Simulation summary

Mg13 S12 Te1 [C2/m] / r2SCAN / cell volume (Z = 2): 951.6 Å³
Ag5 Bi1 Sc6 [Immm] / r2SCAN / cell volume V (Z = 2): 498.2 Å³
In3 Pd2 [P-3m1] / r2SCAN / unit cell volume: 100.2 Å³ / number of atoms in the cell: 5
Au1 Hf1 Sn1 [F-43m] / HSE06 / cell volume (Z = 4): 269.6 Å³
Al9 Ru2 Y3 [Immm] / r2SCAN / unit cell volume (Z = 2): 511.0 Å³
Au1 Y2 Zn3 [P4mm] / PBEsol / conventional cell volume (Z = 1): 116.1 Å³ / volume per atom: 19.35 Å³
Al4 As3 P1 [Pmm2] / PET-OMAD-S (machine-learned potential) / cell volume: 177.9 Å³ / number of atoms in the cell: 8
ThSi2-type barium digermanide / BLYP / volume of the conventional unit cell (Z = 4): 372.6 Å³
Be1 Mg1 S2 [Pna2_1] / HSE06 / unit-cell volume: 289.6 Å³ / number of atoms in the cell: 16
Ca1 Pd1 Si1 [P4/nmm] / MACE-MPA-0 (machine-learned potential) / unit cell volume (6 atoms): 124.8 Å³
Ge5C7 [P3m1] / rVV10 / volume of the conventional unit cell: 143.2 Å³ / number of formula units Z: 1
Co2 Hf1 Si1 [Cmcm] / r2SCAN / unit cell volume (16 atoms): 215.5 Å³
Ir1 O6 Sc2 [P-31m] / r2SCAN / unit cell volume: 100.7 Å³ / number of formula units Z: 1
Bi1 Na1 Sn2 Sr5 [Imm2] / PBE / unit cell volume (18 atoms): 763.9 Å³
Cr1 La2 Ni1 O6 [P-1] / r²SCAN+U / volume of the conventional unit cell (10 atoms): 117.4 Å³
Hf1 Ir1 Ni1 Zr1 [F-43m] / r2SCAN / conventional cell volume: 270.9 Å³ / number of formula units Z: 4
Al16 Li16 S2 Se37 Zn8 [P1] / r²SCAN+rVV10 / cell volume V (Z = 1): 1791 Å³
NaCl-type scandium monosulphide / r2SCAN / volume of the conventional unit cell: 141.4 Å³ / number of atoms in the cell: 8
Au4 Sc3 Zn2 [I4/mmm] / r2SCAN / conventional cell volume: 321.7 Å³ / number of formula units Z: 2
bcc Fe [Im-3m] / PET-OMat-S (machine-learned potential) / unit cell volume: 22.78 Å³ / number of atoms in the cell: 2 / volume per atom: 11.39 Å³
Cd1 O2 S12 Sn4 Sr4 Zn1 [P-4] / PBEsol / unit cell volume: 594.1 Å³ / number of atoms in the cell: 24 / volume per atom: 24.76 Å³
C8H7NS2 [P2_1] / HSE06+D3 / unit cell volume (Z = 2): 416.3 Å³ / volume per atom: 11.56 Å³
Mo1 Si4 Ta1 Ti2 [Pmm2] / PBEsol / unit cell volume (8 atoms): 117.9 Å³ / volume per atom: 14.74 Å³
Co2 Mo1 Si2 Zr1 [Pmn2_1] / r²SCAN+rVV10 / unit-cell volume: 159.6 Å³ / number of formula units Z: 2